Computed values

We ran r²SCAN+rVV10 on F2HgI2Rb2 [I4/mmm] and found that its E above hull is 0.0 meV atom⁻¹, its cohesive energy is 2.82 eV atom⁻¹, its ρ is 5.47 g/cm³ and its DFT+SOC formation energy is -1.801 eV atom⁻¹. When the Tc(0001) [P63/mmc]/CoSi2(111) [Fm-3m] interface is calculated with r²SCAN+rVV10, the separation work is 4.17 J/m^2, the shortest nearest-neighbor distance across the interface is 2.33 angstrom and the junction contact potential is -0.492 eV. We ran r²SCAN with HSE06 band edges on interstitial Sn in Sr2SnO4 (strontium tin oxide) [Cmce] (remark: further charges may be stable) and found that its zero-phonon line (ZPL) for electron capture at q = +3 is 2.62 eV, its relaxation energy for electron capture in charge state +3 is 1.55 eV, its peak photon energy emitted if electron capture by the +3 charge state is radiative is 1.07 eV and its 300 K emission peak width (FWHM) for capture of a CBM electron by the +3 charge state is 0.72 eV. We ran r²SCAN+rVV10 on the CuBr(110) [F-43m]/AlInAs2(112) [P-4m2] [zincblende (110)] interface, lattice match 2 and found that its separation work is 0.90 J/m^2, its distance between the closest film and substrate atoms is 2.28 angstrom and its interfacial dipole is -0.11 eV. We ran HSE06 + spin-orbit coupling on holes in the valence band of Bi2Se2Te [R3m] and found that its thermopower S with 1e+19 carriers/cm³ at 600 K is 167 uV/K, its thermopower S with 1e+20 carriers/cm³ at 600 K is 194 uV/K and its thermopower S with 1e+21 carriers/cm³ at 600 K is 78 uV/K. When Ge3SeTe2 [P3m1] (+2.4% (0001) biaxial strain) is calculated with PET-OMat-S (machine-learned potential), the wavenumber of the lowest-lying optical phonon at the Brillouin zone centre (negative if imaginary) is 47.37 cm^-1. We ran r²SCAN+D4 on P incorporated on the S sublattice (site 2 of 3) in InGaS3 (indium gallium sulfide) [P61] (substitution level 1/18) and found that its total magnetization of the cell is 1 μB and its maximum spin magnetic moment on a single atom is 0.434 μB. When BaRhBiSb [Cmcm] is calculated with r²SCAN+rVV10, the 11 component of the elastic stiffness tensor in Voigt notation is 104 GPa, the 12 component of the elastic stiffness tensor in Voigt notation is 39.0 GPa, the 13 component of the elastic stiffness tensor in Voigt notation is 36.3 GPa, the 22 component of the elastic stiffness tensor in Voigt notation is 107 GPa, the 23 component of the elastic stiffness tensor in Voigt notation is 55.3 GPa and the 33 component of the elastic stiffness tensor in Voigt notation is 123 GPa. When Cd(VO)2(PO4)2 [P21/c] is calculated with r²SCAN+U, the opposite-spin valence band edge below the VBM is 1.51 eV and the onset of opposite-spin states above the bottom of the conduction band is 0.74 eV. We ran DFT (r2SCAN) on CaZrIr4Si4 (calcium zirconium iridium silicide) [P4/mmm] and found that its mean atoms-in-molecules (AIM) basin volume for Ca is 12.3 Å³, its mean atoms-in-molecules (AIM) basin volume for Zr is 14.3 Å³, its mean atoms-in-molecules (AIM) basin volume for Ir is 21.6 Å³ and its mean atoms-in-molecules (AIM) basin volume for Si is 11.8 Å³. We ran MACE-MPA-0 (machine-learned potential) on TiNiGe (titanium nickel germanide) [P4/nmm] and found that its volume is 14 Å3/atom. We ran DFT (r2SCAN) on LaAs2P3 [P21/m] (at 300 K) and found that its a-axis lattice thermal conductivity is 1.5 W m⁻¹ K⁻¹, its b-direction phonon thermal conductivity kph is 3.2 W m⁻¹ K⁻¹ and its LTC along the c-axis is 3.0 W m⁻¹ K⁻¹.